Calculated properties

r2SCAN predicts that PtNiFe2 (P4/mmm, no. 123) has a net magnetic moment of 7.11 μB per formula unit.
r2SCAN+rVV10 predicts that RuBi2O7 (P-1, no. 2) has a net magnetic moment of 0.00 μB per formula unit.
r2SCAN+U gives Ca2CuSe4O10Cl2 (P-1, no. 2) a net magnetic moment of 0.00 μB per formula unit.
r2SCAN gives Al2Co2Si (P-3m1, no. 164) a net magnetic moment of 0.00 μB per formula unit.
r2SCAN+U gives orthorhombic NiNdO3 (remark: 4f moments left out) a net magnetic moment of 1.0 μB per formula unit.
LDA predicts that CoFe7 (Im-3m, no. 229) has a net magnetic moment of 17.05 μB per formula unit.
r2SCAN+U gives V4Sc10O25 (I-4, no. 82) a net magnetic moment of 0.00 μB per formula unit.
HSE06 gives hercynite (ferrous aluminate) (remark: in its own antiferromagnetic order) a net magnetic moment of 0.00 μB per formula unit.